DFT results

KRbTe$_5$ (Cm, No. 8); N12; cell volume (Z = 2): 541.4 Å³
Bi$_4$As$_2$Se$_3$ (P$\bar{3}$m1, No. 164); r²SCAN+D4; unit-cell volume: 253.5 Å³; number of atoms in the cell: 9; volume per atom: 28.17 Å³
Zn$_3$FeSc$_4$ (P4/mmm, No. 123); MS1; unit cell volume (Z = 1): 143.8 Å³; volume per atom: 17.97 Å³
Zn$_3$Mg$_2$STe$_4$ (R3m, No. 160); MACE-MPA-0+D3(BJ) (machine-learned potential); cell volume V (hexagonal axes): 848.2 Å³; number of atoms in the cell: 30
Al$_8$Cu$_4$Ag$_4$Te$_{15}$Se (P1, No. 1); HSEsol; unit cell volume: 891.8 Å³; number of formula units Z: 1; volume per atom: 27.87 Å³
LiSr4Ta3O12 (Im-3m); PBEsol; volume of the conventional unit cell (Z = 2): 511.3 Å³; volume per atom: 12.78 Å³
CaPd2Sn (C2/m); HSE06; unit cell volume: 171.1 Å³; number of atoms in the cell: 8
MnFePt2Ni4 (C2/m); PBE; unit cell volume: 202.8 Å³; number of formula units Z: 2